Calculated properties

Formula  Space group  Method  E$_f$ [eV per atom]
Rb$_2$SrHgSb$_2$  Pmc2$_1$  r²SCAN+rVV10  -0.71
Sr$_5$Ga$_5$Si$_3$H$_2$  R3m  r2SCAN meta-GGA  -0.57
BaCu2As2  I4/mmm  DFT (PBEsol)  -0.54
NaOsSiO$_6$  P312  r2SCAN meta-GGA  -1.75
RbCu$_4$S$_3$  P4/mmm  r2SCAN meta-GGA  -0.53
Bi$_2$SbAsSeTe$_5$  Pm  PET-OMAD-S+D3(BJ) (machine-learned potential)  -0.16
NaZnInTe$_3$  Cc  r2SCAN meta-GGA  -0.67
TaTi$_2$C$_3$  P$\bar{3}$m1  WC  -0.87
Cs$_6$GaSb$_3$  P2$_1$/m  DFT (PBE)  -0.43
TiMo  Pm$\bar{3}$m  PBEsol+SOC  -0.05
AlBP$_2$  R3m  PET-OMAD-S (machine-learned potential)  -0.22
CsAg2Sb2  I4/mmm  r2SCAN meta-GGA  -0.21
HfTi$_2$O  Cmmm  DFT (PBEsol)  -1.51
SnPO3F  Cc  DFT (PBEsol)  -2.10
Li$_4$Cu$_3$S$_4$  P3m1  r2SCAN meta-GGA  -0.75
BaMg$_2$BiAs  C2/m  optB88-vdW  -0.81